PBE run on orthorhombic TiWO5 [Pmn2_1] finished: unit cell volume = 189.7 Å³, number of formula units Z = 2